r2SCAN predicts that Ca4Bi6O13 (Amm2, orthorhombic) (remark: signs depend on the cell's orientation) has a piezoelectric modulus e15 of -0.01 C m⁻², a piezoelectric modulus e24 of -0.49 C m⁻², a piezoelectric modulus e31 of 0.51 C m⁻², a piezoelectric modulus e32 of -0.91 C m⁻² and a piezoelectric modulus e33 of -0.43 C m⁻².

r2SCAN predicts that Mg2SiO4 (I-42d, tetragonal) (remark: signs depend on the cell's orientation) has a piezoelectric modulus e14 of 0.62 C m⁻² and a piezoelectric modulus e36 of 1.09 C m⁻².

r2SCAN gives ordered ZnW0.5Mo0.5N2 (P-6m2, hexagonal) (remark: signs depend on the cell's orientation) a piezoelectric modulus e22 of 0.33 C m⁻².

r2SCAN predicts that In2AlF9 (P321) (remark: signs depend on the cell's orientation) has a piezoelectric modulus e11 of -0.28 C m⁻² and a piezoelectric modulus e14 of 0.19 C m⁻².

r2SCAN predicts that BaW2TeO9 (P21) (remark: signs depend on the cell's orientation) has a piezoelectric modulus e34 of 0.09 C m⁻² and a piezoelectric modulus e36 of 0.17 C m⁻².